r2SCAN+rVV10 gives amorphous silicon aluminum calcium oxide (Si0.51Al0.27Ca0.22O1.645) (remark: a learned potential made the glass; this method failed its lab check; its conductivities tend to be low) an Allen–Feldman κ at 100 K of 0.474 W/(m K), an Allen–Feldman κ at 150 K of 0.662 W/(m K), an Allen–Feldman κ at 200 K of 0.791 W/(m K), an Allen–Feldman κ at 250 K of 0.882 W/(m K), an Allen–Feldman κ at 400 K of 1.04 W/(m K) and an Allen–Feldman κ at 500 K of 1.09 W/(m K). DFT-PBEsol predicts that Sr2IrRuFe2Sn4 [C222, No. 21] has a lowest ω_opt(Γ) (< 0 if imaginary) of -39.06 cm^-1. DFT-r2SCAN predicts that RhAsS [Pca21] has a maximum phonon frequency of 391 cm^-1, a ⟨ω_ph⟩ of 250 cm^-1, a Debye temp. (from avg. phonon frequency) of 479 K, a largest gap in the phonon spectrum of 23 cm^-1, an E_ZPE of 46.4 meV per atom and a specific heat capacity at constant volume c_V (T = 298 K) of 0.313 J/(g K). r2SCAN+U gives CeGaSn2Cl8 [P-1, No. 2] a VBM offset between the two spin channels of 0.44 eV and a CBM offset between the two spin channels of 0.76 eV. r2SCAN+rVV10 gives Sr6AuN [C2/m, No. 12] a plasma frequency of 2.16 eV, an rms electron group velocity at E_F of 3.31 ×10⁵ m/s, an interconnect figure of merit ρλ of 37.0 ×10⁻¹⁶ Ω m², a smallest intraband plasma frequency of 1.82 eV, a maximum plasma frequency of 2.56 eV and a product of resistivity and electron mean free path along the most favourable axis of 27.2 ×10⁻¹⁶ Ω m². DFT-r2SCAN predicts that Rb2Au3 [Immm, No. 71] has a plasma frequency of 3.96 eV, an rms electron group velocity at E_F of 9.50 ×10⁵ m/s, an interconnect figure of merit ρλ of 31.2 ×10⁻¹⁶ Ω m², a smallest intraband plasma frequency of 2.10 eV, a maximum plasma frequency of 4.77 eV and a product of resistivity and electron mean free path along the most favourable axis of 23.3 ×10⁻¹⁶ Ω m². BLYP+D3(BJ) gives Na2CsNbO4 [I-42m, No. 121] (-3% biaxial strain in the (001) plane) a lowest ω_opt(Γ) (< 0 if imaginary) of 90.31 cm^-1, an average high-frequency dielectric constant of 2.997, a directionally averaged long-wavelength refractive index of 1.731 and an optical anisotropy Δn (n_e − n_o) of 0.008. r2SCAN+rVV10 gives ZnSb4(NH3)6S7 [P-1] a single-crystal elastic constant C11 of 36.0 GPa, a single-crystal elastic constant C12 of 14.7 GPa, a single-crystal elastic constant C13 of 14.1 GPa, a single-crystal elastic constant C22 of 36.3 GPa, a single-crystal elastic constant C23 of 10.7 GPa and a single-crystal elastic constant C33 of 30.2 GPa.